First-principles data

Q: What does HSE06+D3(BJ) give for a sheet of NbTi2Sn2S10 (C2/m) (2 layers) (remark: doubtful: the cells may differ in a second way, such as a distortion that only some of them made, so their differences needn't come from the stated change)?
A: The work function is 5.86 eV.

Q: What does DFT (r2SCAN) give for MnCo2Zn (P4/mmm)?
A: The interband ε2 (0.5 eV) is 78, the interband ε2 (0.75 eV) is 44, the interband ε2 (1 eV) is 30, the interband ε2 (1.25 eV) is 24, the interband ε2 (1.5 eV) is 22 and the interband ε2 (2 eV) is 21.

Task: estimate the r2SCAN with HSE06 band edges result for a native calcium interstitial in calcium copper antimonide (CaCuSb) (P63/mmc).
Answer: transition level above valence band (+2/+1) 0.03 eV, transition level below conduction band (+2/+1) 0.26 eV, transition level above valence band (+1/0) 0.18 eV and transition level below conduction band (+1/0) 0.11 eV

Task: estimate the r2SCAN+rVV10 result for cesium zinc chloride (Cs3ZnCl5) (I4/mcm).
Answer: electron density of states mass 0.45 m_e, effective density of conduction states at 300 K 7.5e+18 per cm³, distance to the next conduction band 1.03 eV, hole mass 3.8 m_e, hole density of states mass 13 m_e and effective density of valence states at 300 K 1.1e+21 per cm³

Q: What does DFT (r2SCAN) give for half-Heusler LuPtSb?
A: The density is 11.93 g/cm³, the energy above competing phases is -215 meV/atom and the cohesive energy is 5.50 eV/atom.

Task: estimate the r2SCAN+rVV10 result for thallium titanium chloride (Tl2TiCl6) (Fm-3m).
Answer: vibrational free energy (50 K) 24 meV/atom, vibrational free energy (100 K) 16 meV/atom, vibrational free energy (200 K) -13 meV/atom, vibrational free energy (298 K) -53 meV/atom, vibrational free energy (600 K) -218 meV/atom and vibrational free energy (1000 K) -497 meV/atom

Q: What does DFT (r2SCAN) give for manganese carbide (Mn2C) (P-31m)?
A: The site moments (Mn) is 2.54 μB.

Q: What does DFT (r2SCAN) give for YBi2TaO8 (Cmmm) (remark: has imaginary modes; may be too low, without LO-TO splitting)?
A: The highest phonon frequency is 739 cm-1.

Task: estimate the r2SCAN+rVV10 result for Rb2Ag2ZrSeS3 (P1).
Answer: mean electron effective mass 0.43 electron masses

Q: What does DFT (r2SCAN) give for NdIrH6 (R-3m)?
A: The formation energy is -0.56 eV per atom.

Task: estimate the DFT (r2SCAN) result for Si substituting for O (3-fold site) in orthorhombic CaZrO3 (Pnma) (1 in 24) (remark: doubtful: two programs disagree under PBEsol).
Answer: largest spin moment on one atom 0.764 μB

Task: estimate the hybrid DFT (HSE06) result for CdSn3S3Te (R3m).
Answer: calculated smallest direct gap 1.945 eV